DFT results

r²SCAN gives Pd$_{6}$Cu$_{2}$Al in Fmmm, orthorhombic (remark: metallic, and in good metals electrons carry most of the heat) a bulk over shear modulus of 3.19, a longitudinal sound speed of 4.87 km/s, a transverse sound speed of 2.29 km/s, a mean sound speed of 2.58 km/s, a Debye temperature of 319 K and a minimum lattice thermal conductivity of 0.91 W/(m K).
r²SCAN predicts that Na$_{2}$CaP$_{2}$O$_{7}$ in P-1, triclinic has a mean Bader basin volume (Na) of 8.9 Å³, a mean Bader basin volume (Ca) of 12.1 Å³, a mean Bader basin volume (P) of 2.8 Å³ and a mean Bader basin volume (O) of 17.2 Å³.
r²SCAN gives the (11-21) surface of LaAg3Al2 in P6/mmm (ending in half a plane of Ag over LaAg2Al2) a surface energy of 1.02 J/m².
r²SCAN predicts that Y$_{3}$RhIr$_{2}$ in P4/mmm, tetragonal has a volume of 19.9 Å³ per atom.
revM06 predicts that anatase TiO$_{2}$ (-1.5% uniaxial deformation along [100]) has a calculated smallest direct gap of 6.178 eV and a median energy of the optical transitions of 9.993 eV. Measurements on unstrained TiO2 (anatase, I41/amd) find a smallest direct gap of 3.5 eV.
r2SCAN+rVV10 predicts that KTbS$_{2}$ in R-3m, rhombohedral has a mean phonon frequency (K) of 131 cm-1, a mean phonon frequency (Tb) of 109 cm-1 and a mean phonon frequency (S) of 224 cm-1.
HSE predicts that Ni$_{3}$TiSn$_{2}$(PO$_{4}$)$_{6}$ in R3, rhombohedral has a calculated least direct gap of 3.61 eV and a calculated band gap with spin-orbit coupling of 3.53 eV.
r²SCAN predicts that In$_{4}$Sn$_{4}$Bi$_{3}$Sb in P3m1, trigonal has a density of 7.635 g/cm³, a mean distance to the nearest neighbour of 3.063 Å, a lattice constant a of 8.801 Å, a lattice constant c of 5.456 Å, a mean distance from Sb to its 6 nearest neighbours of 3.063 Å and a mean distance from Bi to its 6 nearest neighbours of 3.140 Å.
r2SCAN shifted to the HSE06 gap gives BaHo$_{2}$PdO$_{5}$ in P4/mbm, tetragonal a refractive index at long wavelengths of 2.15, an electronic permittivity of 4.60, a refractive index at 589 nm of 2.20, a birefringence at long wavelengths of 0.088, a birefringence at 589 nm of 0.107 and a Abbe number of 29.
HSE predicts that Li$_{5}$PuO$_{6}$ in C2/m, monoclinic has a calculated band gap of 3.06 eV.
GGA-PBEsol predicts that Ag$_{4}$SnSb in C2/m, monoclinic has a lowest optical phonon at the zone centre (negative if imaginary) of 35.15 cm⁻¹.
GGA-PBEsol gives NbTiMn$_{4}$ in F-43m, cubic (keeping the HfTiMn$_{4}$ lattice) a lowest optical phonon at the zone centre (negative if imaginary) of 146.2 cm⁻¹.
DD-RSH-CAM predicts that scheelite SrWO4 in I41/a (-3.6% biaxial strain in the (110) plane) has a calculated smallest direct gap of 7.511 eV.
r²SCAN predicts that V$_{16}$SiC$_{4}$ in C2/m, monoclinic has a colour CIELAB (L*) of 80, a colour CIELAB (a*) of 1, a colour CIELAB (b*) of 1 and a colour CIELAB (C*) of 1.
r2SCAN+rVV10 predicts that tetragonal Fe$_{2}$B(001) on cubic HfRu(100) has a work of separation of 4.80 J/m², a shortest distance across of 2.14 Å and a contact potential of 1.32 eV.
r²SCAN predicts that SrNi$_{4}$Sn$_{2}$ in I4/mcm, tetragonal has a permittivity at 633 nm (ε1) of -1.0 and a permittivity at 633 nm (ε2) of 9.3.